First-principles data

We ran HSE06 with spin-orbit coupling where it matters, at 300 K on CdInAsS [R3m] and found that its HSE06 density-of-states hole mass mdh is 0.36 m0.